We ran PET-OMAD-S (machine-learned potential) on Ga4Al3InAs6Bi2 (Cm) and found that its volume of the conventional unit cell is 817.0 Å³ and its number of formula units Z is 2.

When Ag8In2SnPbSb4 (Cmmm) is calculated with r2SCAN+SOC, the volume of the conventional unit cell (Z = 2) is 745.1 Å³.

We ran vdW-DF-cx on trigonal S3 Se5 Ti2 W2 (P3m1, no. 156) and found that its volume of the conventional unit cell is 240.5 Å³ and its number of formula units Z is 1.

When monoclinic Sr$_3$In$_2$As$_4$ (strontium indium arsenide) (C2/m, no. 12) is calculated with PET-OMat-S (machine-learned potential), the volume of the conventional unit cell (Z = 2) is 560.4 Å³.

When LuCuSe2 (P3m1) is calculated with r2SCAN+rVV10, the volume of the conventional unit cell is 88.04 Å³ and the number of atoms in the cell is 4.

We ran r2SCAN+rVV10 on NiGaTe2 (I4/mmm) and found that its volume of the conventional unit cell is 183.4 Å³ and its number of atoms in the cell is 8.

We ran DFT-PBEsol on beta-cristobalite-type GeO2 (I-42d) and found that its volume of the conventional unit cell is 193.1 Å³ and its number of atoms in the cell is 12.

We ran DFT-PBEsol on tetragonal AuCsBr₃ perovskite and found that its volume of the conventional unit cell is 659.2 Å³ and its number of formula units Z is 4.

We ran hybrid DFT (HSE06) on tetragonal Pd$_2$NiIn$_3$ intermetallic (P4/mmm, no. 123) and found that its volume of the conventional unit cell (6 atoms) is 100.2 Å³.

When tetragonal Hf$_5$FeAg$_4$ intermetallic (P4/mmm, no. 123) is calculated with hybrid DFT (HSE06) (remark: doubtful: the cell isn't fully relaxed), the volume of the conventional unit cell is 192.4 Å³ and the number of formula units Z is 1.

When rhombohedral Bi1 Sb3 Se6 (R3m, no. 160) is calculated with HSE06+D3, the volume of the conventional unit cell (hexagonal axes, Z = 3) is 779.1 Å³ and the volume per atom is 25.97 Å³.

When tetragonal Ca$_2$ScVO$_6$ (calcium scandium vanadium oxide) (I4/m, no. 87) is calculated with SevenNet-0 (machine-learned potential), the volume of the conventional unit cell is 236.7 Å³ and the number of formula units Z is 2.

We ran AM05 on monoclinic Mg2 Se3 Sn2 Te1 (Cm, no. 8) and found that its volume of the conventional unit cell is 406.5 Å³ and its number of formula units Z is 2.

We ran DFT (r2SCAN) on PtPaO5 (C2/c) and found that its volume of the conventional unit cell is 385.6 Å³ and its number of formula units Z is 4.

We ran r2SCAN+U on Cu3V2F12·12H2O (P-1) and found that its volume of the conventional unit cell is 452.1 Å³ and its number of formula units Z is 1.

We ran MACE-MPA-0 (machine-learned potential) on Ti3In2Al (P4/mmm) and found that its volume of the conventional unit cell (6 atoms) is 108.4 Å³.